First-principles data

Compound, Symmetry, Functional, Remark, Result
Ir2InGa2, Pcca, DFT (r2SCAN), -, net magnetisation per formula unit 0.00 μ_B
tetragonal FeGa2S4 (iron gallium sulfide), No. 111, DFT (PBEsol), not the ground state, net magnetisation per formula unit 4.00 μ_B
tetragonal MnCoSn4 intermetallic, No. 87, DFT (r2SCAN), -, magnetic moment 1.01 μB per formula unit
Ni4AlGe3, R3, DFT (r2SCAN), -, total magnetization 0.00 μB per formula unit
orthorhombic LaSc2N3 (lanthanum scandium nitride), No. 71, DFT (r2SCAN), -, magnetic moment 0.00 μB per formula unit
rhombohedral MgCu2Zn3O6 (magnesium copper zinc oxide), No. 146, DFT (PBE), another spin order may be lower, total magnetic moment 1.99 μB/formula unit
In2Se3, Cm, r2SCAN+rVV10, -, total spin moment per formula unit 0.00 μB
orthorhombic InI3 (indium iodide), No. 70, DFT (r2SCAN), -, total magnetic moment 0.00 μB/formula unit